Simulation summary

[LDA] orthorhombic CoMnGe: theoretical band gap = 0.0 eV
[HSE] B19 PtTi (space group Pmma): theoretical band gap = 0.0 eV